Compound  Space group  Method  Result
MgCdHg2S4  Cm  DFT-LDA  volume of the conventional unit cell 385.0 Å³; number of formula units Z 2
Ag3Co3SeS5  Cm  r²SCAN  volume of the conventional unit cell 423.0 Å³; number of formula units Z 2
CaCo2P2  I4/mmm  r²SCAN  volume of the conventional unit cell (Z = 2) 140.5 Å³
Nd63Hf  Fm-3m  r²SCAN  volume of the conventional unit cell (256 atoms) 9001 Å³